| Compound | Space group | Case | Method | Yellowness b* | Chroma C* | Share of sunlight that a flat surface absorbs [%] | Transmittance of daylight through a film 10 nm thick [%] | Width of the hyperbolic range of photon energy [eV] | Contrast of the reflectance between polarisations at 633 nm [points] |
|---|---|---|---|---|---|---|---|---|---|
| Ca1 Ir1 Mg4 | Pmma | wavelength: 633, thickness: 10 | GGA-PBEsol | 3 | 6 | 33 | 38 | 0.00 | 6 |